* LaCuHg2 [Cmcm, No. 63]: HSE06 E_f -0.36 eV atom⁻¹
* Ti3Ni8Zn5 [Pm-3m, No. 221]: PBEsol E_f -0.37 eV atom⁻¹
* C21H14BrNO [P-1]: r2SCAN+rVV10 E_f 0.01 eV atom⁻¹
* Fe6CoRhPt [P-3m1, No. 164]: r²SCAN E_f -0.18 eV atom⁻¹
* Cs3ScNp2Te6 [C2/m, No. 12]: r2SCAN+rVV10 E_f -1.45 eV atom⁻¹
* K4YNp3S8 [R-3m]: r2SCAN+rVV10 E_f -2.01 eV atom⁻¹
* BiNbNiSe3 [P21/m, No. 11]: r²SCAN E_f -0.56 eV atom⁻¹
* ordered In0.4Ga0.6P0.8Sb0.2 [R3m, No. 160]: WC (remark: doubtful: it includes the strain energy of another functional's geometry) E_f -0.21 eV atom⁻¹